[DFT-r2SCAN] MgTiB4 in P6/mmm, #191, spin-orbit: if heavy: resistivity at 300 K of a square wire 8 nm wide in r2SCAN, with any correction for spin-orbit coupling = 18.4 μΩ cm
[DFT-r2SCAN] AlB2-type ZrB2 in P6/mmm: resistivity at 300 K of a square wire 8 nm wide in r2SCAN, with any correction for spin-orbit coupling = 29.1 μΩ cm, Drude lifetime of the electrons at 300 K in r2SCAN, with any correction for spin-orbit coupling = 46.1 fs, phonon-limited resistivity at 77 K by Ziman's formula in r2SCAN, with any correction for spin-orbit coupling = 0.25 μΩ cm, plasma energy in r2SCAN, with any correction for spin-orbit coupling = 4.54 eV, rise of the phonon-limited resistivity with temperature at 300 K in r2SCAN, with any correction for spin-orbit coupling = 0.518 % per K, ratio of the highest to the lowest resistivity by direction in r2SCAN, with any correction for spin-orbit coupling = 1.23
[DFT-r2SCAN] BaPdSi2 in Pmmn: resistivity at 300 K of a square wire 8 nm wide in r2SCAN, with any correction for spin-orbit coupling = 28.3 μΩ cm, Drude lifetime of the electrons at 300 K in r2SCAN, with any correction for spin-orbit coupling = 11.2 fs, phonon-limited resistivity at 77 K by Ziman's formula in r2SCAN, with any correction for spin-orbit coupling = 4.04 μΩ cm, plasma energy in r2SCAN = 4.00 eV, rise of the phonon-limited resistivity with temperature at 300 K in r2SCAN, with any correction for spin-orbit coupling = 0.372 % per K, ratio of the highest to the lowest resistivity by direction in r2SCAN, with any correction for spin-orbit coupling = 22.55
[DFT-r2SCAN] Ho2Cu4GaSi3 in P4mm: resistivity at 300 K of a square wire 8 nm wide in r2SCAN, with any correction for spin-orbit coupling = 27.2 μΩ cm, Drude lifetime of the electrons at 300 K in r2SCAN, with any correction for spin-orbit coupling = 16.7 fs, phonon-limited resistivity at 77 K by Ziman's formula in r2SCAN, with any correction for spin-orbit coupling = 1.67 μΩ cm, plasma energy in r2SCAN, with any correction for spin-orbit coupling = 5.13 eV, rise of the phonon-limited resistivity with temperature at 300 K in r2SCAN, with any correction for spin-orbit coupling = 0.374 % per K, ratio of the highest to the lowest resistivity by direction in r2SCAN, with any correction for spin-orbit coupling = 1.04